Simulation summary

compound, space group, theory, formation enthalpy [eV per atom]
BaYAgS2Se, Cmcm, PET-MAD-S 1.6 (machine-learned potential), -1.9
Mg₆AlBi, "Amm2, orthorhombic", r²SCAN, 0.0